Calculated properties

G0W0 from r2SCAN (with r2SCAN's spin-orbit coupling added) run on InRbP (C2/m) finished: theoretical least direct gap by G0W0 with spin-orbit coupling = 1.70 eV, theoretical excess of the least direct gap over the band gap by G0W0 with spin-orbit coupling = 0.35 eV
G0W0 from r2SCAN (with r2SCAN's spin-orbit coupling added) run on CdGe2Se (Pmn2_1) finished: theoretical least direct gap by G0W0 with spin-orbit coupling = 0.66 eV, theoretical excess of the least direct gap over the band gap by G0W0 with spin-orbit coupling = 0.00 eV